DFT-PBEsol run on tetragonal Au5AgZn4 in P4/mmm finished: cell volume V (Z = 1) = 156.1 Å³, volume per atom = 15.61 Å³
r²SCAN+U run on jimboite (Mn3(BO3)2) finished: cell volume V = 231.2 Å³, number of atoms in the cell = 22, volume per atom = 10.51 Å³
vdW-DF3-opt2 run on orthorhombic La3P2Te in Immm finished: cell volume V = 350.5 Å³, number of atoms in the cell = 12, volume per atom = 29.21 Å³
DFT-r2SCAN run on Mg6Al7 in R-3m finished: cell volume V (hexagonal axes, Z = 3) = 743.7 Å³
DFT-r2SCAN run on orthorhombic Fe5Co6Ge in Immm finished: cell volume V (Z = 2) = 277.0 Å³
DFT-HSE06 run on WIr2Co in Ama2 (remark: doubtful) finished: cell volume V = 220.0 Å³, number of formula units Z = 4
DFT-r2SCAN run on monoclinic NiW4S8 in P21/m finished: cell volume V = 465.4 Å³, number of formula units Z = 2
DFT-r2SCAN run on Mg3TaTi2Os6 in Cmmm finished: cell volume V = 360.8 Å³, number of formula units Z = 2
r²SCAN+rVV10 run on defect chalcopyrite ZnGa2Se4 in I-4 finished: cell volume V (14 atoms) = 332.1 Å³
Stillinger-Weber (force field) run on trigonal Hg6SSeTe4 in P3m1 finished: cell volume V (Z = 1) = 373.6 Å³
DFT-r2SCAN run on monoclinic AuRhSe4 in C2/m finished: cell volume V = 255.0 Å³, number of formula units Z = 2
r²SCAN+SOC run on monoclinic InSnIBr2 in C2/m finished: cell volume V = 783.7 Å³, number of formula units Z = 4, volume per atom = 39.19 Å³